Simulation summary

monoclinic Na₂C₂O₄N₈·3H₂O [C2] was studied in r2SCAN meta-GGA (remark: signs depend on the cell's orientation), where its electronic contribution to the electro-optic coefficient r41 equals 0.65 pm/V, its electronic contribution to the electro-optic coefficient r52 equals 0.48 pm/V, its electronic contribution to the electro-optic coefficient r61 equals -0.94 pm/V, its electronic contribution to the electro-optic coefficient r43 equals 0.11 pm/V, its electronic contribution to the electro-optic coefficient r22 equals 1.43 pm/V and its electronic contribution to the electro-optic coefficient r63 equals 0.58 pm/V.
Hf3ZrO8 [I-42m] was studied in r2SCAN meta-GGA (remark: signs depend on the cell's orientation), where its electronic contribution to the electro-optic coefficient r41 equals -0.09 pm/V and its electronic contribution to the electro-optic coefficient r63 equals -0.08 pm/V.
orthorhombic Sr₂MgBiP [Cmc2₁] was studied in r2SCAN and r2SCAN+rVV10 (remark: signs depend on the cell's orientation), where its electronic contribution to the electro-optic coefficient r23 equals 0.92 pm/V, its electronic contribution to the electro-optic coefficient r42 equals 0.97 pm/V, its electronic contribution to the electro-optic coefficient r51 equals -0.75 pm/V, its electronic contribution to the electro-optic coefficient r33 equals -0.01 pm/V and its electronic contribution to the electro-optic coefficient r13 equals -0.69 pm/V.
tetragonal HgBeSe₂ [I-42d] was studied in r2SCAN meta-GGA (remark: signs depend on the cell's orientation), where its electronic contribution to the electro-optic coefficient r63 equals -2.87 pm/V and its electronic contribution to the electro-optic coefficient r41 equals -3.25 pm/V.
Within r2SCAN meta-GGA, orthorhombic Ca₂ZnAsP [Cmc2₁] (remark: signs depend on the cell's orientation) is found to have an electronic contribution to the electro-optic coefficient r23 of 0.35 pm/V, an electronic contribution to the electro-optic coefficient r33 of 1.09 pm/V, an electronic contribution to the electro-optic coefficient r13 of -0.13 pm/V, an electronic contribution to the electro-optic coefficient r51 of -0.14 pm/V and an electronic contribution to the electro-optic coefficient r42 of 0.35 pm/V.